DFT results

## SrVO2(SeO3)F (Pbca), N on O's site, site 8c at 0.23 0.04 0.06, in the growth that favours it most
r2SCAN with HSE06 band edges results
remark: further charges may be stable
formation energy with Fermi level in mid gap: 4.13 eV

## Sc₂BiTe (Pbcm, no. 57)
r2SCAN+rVV10 results
absorption of a small sphere in water (400 to 700 nm): 14 μm²/μm³
absorption of a small sphere in water (700 to 1350 nm): 6.8 μm²/μm³

## cubic double perovskite strontium zinc tungstate
r2SCAN results
energy of formation: -2.70 eV per atom

## Li15Ba2Al2 (R-3m)
r2SCAN+rVV10 results
bulk modulus: 16 GPa